DFT results

- K3Fe2(PO4)3 (C2/c): r2SCAN+U cell volume V 2274 Å³, number of atoms in the cell 160